Calculated properties

With DFT-r2SCAN, we obtain for BaSr3O4 (#65) a u_rms(Ba) along a at 298 K of 0.083 Å, a root mean square displacement (RMSD) of Ba along the crystallographic b axis at 298 K of 0.082 Å, an rms vibrational amplitude of barium in the c direction at 298 K of 0.083 Å, a u_rms(Sr) along a at 298 K of 0.082 Å, a root mean square displacement (RMSD) of Sr along the crystallographic b axis at 298 K of 0.083 Å and an rms vibrational amplitude of strontium in the c direction at 298 K of 0.082 Å.

Calculations on LiAg3O2 (Ibam) with DFT-r2SCAN yield a u_rms(Li) along a at 298 K of 0.126 Å, a root mean square displacement (RMSD) of Li along the crystallographic b axis at 298 K of 0.117 Å, an rms vibrational amplitude of lithium in the c direction at 298 K of 0.123 Å, a u_rms(Ag) along a at 298 K of 0.124 Å, a root mean square displacement (RMSD) of Ag along the crystallographic b axis at 298 K of 0.126 Å and an rms vibrational amplitude of silver in the c direction at 298 K of 0.104 Å.